DFT results

## GeSn4C5 (R3m)
rev-vdW-DF2 results
cell volume V (hexagonal axes, 30 atoms): 510.7 Å³
volume per atom: 17.02 Å³

## BaIn4Ge3 (P4/mmm)
PBE results
unit-cell volume (8 atoms): 222.8 Å³
volume per atom: 27.85 Å³

## rhombohedral silver tantalate (R3c, No. 161)
HSEsol results
unit-cell volume (hexagonal axes): 354.6 Å³
number of formula units Z: 6

## rock-salt PbSe (Fm-3m)
GFN1-xTB (tight binding) results
cell volume (Z = 4): 207.8 Å³

## Ce2S2Te (I4/mmm, No. 139)
PET-OMat-S (machine-learned potential) results
cell volume (10 atoms): 287.5 Å³

## zinc-blende Si0.5Ge0.5
r2SCAN+rVV10 results
volume of the conventional unit cell (8 atoms): 170.4 Å³

## Ta2MoH2 (C2/c, No. 15)
r2SCAN results
volume of the conventional unit cell (Z = 4): 226.2 Å³

## GaBNAs (Pmm2, No. 25)
r2SCAN results
conventional cell volume: 54.35 Å³
number of atoms in the cell: 4